| crystal | symmetry | case | method | remark | result |
|---|---|---|---|---|---|
| V2Sn2S7Se | P3m1 | at 1 GPa | HSE06 | - | spin polarization around the Fermi energy 78.05 %; maximum local spin moment 1.298 μ_B |
| cubic FeIr$_7$ | Fm-3m, no. 225 | - | BEEF-vdW | not the ground state | spin polarization around the Fermi energy 11.99 %; modulus of rigidity (Hill average) 187.0 GPa; VRH Young's modulus 463.2 GPa; single-crystal elastic constant C11 479.7 GPa; single-crystal elastic constant C12 202.7 GPa; single-crystal elastic constant C44 228.7 GPa |